Calculated properties

CeMgInBr6 [P-31c] by r2SCAN+U => mean Bader charge (Ce) 2.00 e, mean Bader charge (Mg) 1.72 e, mean Bader charge (In) 0.79 e, mean Bader charge (Br) -0.75 e
hexagonal BaCaPd₈B₂ [P6/mmm, #191] by r²SCAN => mean Bader charge (Ba) 1.26 e, mean Bader charge (Ca) 1.44 e, mean Bader charge (Pd) -0.38 e, mean Bader charge (B) 0.16 e
MnAl2I6Br2 [C2/m] by r2SCAN+U+rVV10 => mean Bader charge (Mn) 1.22 e, mean Bader charge (Al) 2.24 e, mean Bader charge (I) -0.69 e, mean Bader charge (Br) -0.79 e
orthorhombic Y₄Bi₃P [Cmmm, #65] by r2SCAN+rVV10 => mean Bader charge (Y) 1.74 e, mean Bader charge (Bi) -1.67 e, mean Bader charge (P) -1.95 e
TiCr4Al [F-43m] by r²SCAN => mean Bader charge (Ti) 1.26 e, mean Bader charge (Cr) -0.55 e, mean Bader charge (Al) 0.93 e
YbGa2Se4 [Cccm] by r2SCAN+rVV10 => mean Bader charge (Yb) 1.56 e, mean Bader charge (Ga) 1.06 e, mean Bader charge (Se) -0.92 e
Eu2MgVO6 [C2/m] by r²SCAN => mean Bader charge (Eu) 1.91 e, mean Bader charge (Mg) 1.75 e, mean Bader charge (V) 2.36 e, mean Bader charge (O) -1.32 e
orthorhombic CaLaPt₂Zn₄ [Amm2, #38] by r²SCAN => mean Bader charge (Ca) 1.39 e, mean Bader charge (La) 1.48 e, mean Bader charge (Pt) -1.43 e, mean Bader charge (Zn) -0.01 e
Sc3Zr3FeTe2 [P-62m] by r²SCAN => mean Bader charge (Sc) 1.31 e, mean Bader charge (Zr) 0.65 e, mean Bader charge (Fe) -2.39 e, mean Bader charge (Te) -1.75 e
tetragonal Y₂CoRh [P4/mmm, #123] by r²SCAN => mean Bader charge (Y) 1.52 e, mean Bader charge (Co) -1.37 e, mean Bader charge (Rh) -1.68 e
orthorhombic BaAlSn₃ [Cmcm, #63] by r²SCAN => mean Bader charge (Ba) 1.30 e, mean Bader charge (Al) 0.93 e, mean Bader charge (Sn) -0.74 e
orthorhombic C₆H₂Cl₄InN₂S₄ [Cmcm, #63] by r2SCAN+rVV10 => mean Bader charge (In) 1.77 e, mean Bader charge (C) -0.10 e, mean Bader charge (N) -1.40 e, mean Bader charge (H) 0.15 e, mean Bader charge (S) 0.97 e, mean Bader charge (Cl) -0.64 e
orthorhombic ordered La₂Se₀.₅S₂.₅ [Immm, #71] by r2SCAN+rVV10 => mean Bader charge (La) 1.92 e, mean Bader charge (Se) -1.27 e, mean Bader charge (S) -1.28 e
hexagonal LaMg₄Ag [P6̄2m, #189] by r²SCAN => mean Bader charge (La) 1.07 e, mean Bader charge (Mg) 0.47 e, mean Bader charge (Ag) -2.95 e
triclinic C₁₂H₈CuIN₂ [P1̄, #2] by r2SCAN+rVV10 => mean Bader charge (N) -1.31 e, mean Bader charge (H) 0.08 e, mean Bader charge (Cu) 0.54 e, mean Bader charge (C) 0.17 e, mean Bader charge (I) -0.50 e
orthorhombic Nd₂Zn₅Pb [Cmcm, #63] by r²SCAN => mean Bader charge (Nd) 1.46 e, mean Bader charge (Zn) -0.35 e, mean Bader charge (Pb) -1.19 e